PET-OMat-S (machine-learned potential) gives alpha′-NaV2O5 a conventional cell volume (16 atoms) of 211.4 Å³.